When CaPd2Ga2 (#129) is calculated with r2SCAN, the R(450 nm) is 59 %, the R(550 nm) is 73 %, the R(633 nm) is 76 % and the R(650 nm) is 75 %. When La2Pt3Ga4Sn (#115) is calculated with r2SCAN, the R(450 nm) is 50 %, the R(550 nm) is 50 %, the R(633 nm) is 56 % and the R(650 nm) is 57 %. We ran r2SCAN on Mg2Rh5BeB2 (P4/mbm) and found that its R(450 nm) is 47 %, its R(550 nm) is 47 %, its R(633 nm) is 53 % and its R(650 nm) is 55 %. When SrNbO3 (#62) is calculated with r2SCAN, the R(450 nm) is 3 %, the R(550 nm) is 18 %, the R(633 nm) is 76 % and the R(650 nm) is 79 %. We ran r2SCAN on Cu4AuZn (P21/m) and found that its R(450 nm) is 61 %, its R(550 nm) is 72 %, its R(633 nm) is 80 % and its R(650 nm) is 82 %. We ran r2SCAN on MnCoRhSb (#216) and found that its R(450 nm) is 44 %, its R(550 nm) is 51 %, its R(633 nm) is 43 % and its R(650 nm) is 41 %. We ran r2SCAN on BaCo2B2 (#139) and found that its R(450 nm) is 37 %, its R(550 nm) is 39 %, its R(633 nm) is 40 % and its R(650 nm) is 41 %. We ran r2SCAN on CaRuAl4 (#51) and found that its R(450 nm) is 50 %, its R(550 nm) is 51 %, its R(633 nm) is 45 % and its R(650 nm) is 44 %. We ran r2SCAN+rVV10 on SrMgSb2 (#62) and found that its R(450 nm) is 35 %, its R(550 nm) is 33 %, its R(633 nm) is 38 % and its R(650 nm) is 40 %. When ScCu4Zn2Al (#166) is calculated with r2SCAN, the R(450 nm) is 57 %, the R(550 nm) is 58 %, the R(633 nm) is 60 % and the R(650 nm) is 61 %. When MnPd7Sb2 (#139) is calculated with r2SCAN, the R(450 nm) is 57 %, the R(550 nm) is 59 %, the R(633 nm) is 61 % and the R(650 nm) is 61 %. When Ca2Au3Ga4Sn (P-4m2) is calculated with r2SCAN, the R(450 nm) is 54 %, the R(550 nm) is 58 %, the R(633 nm) is 55 % and the R(650 nm) is 55 %.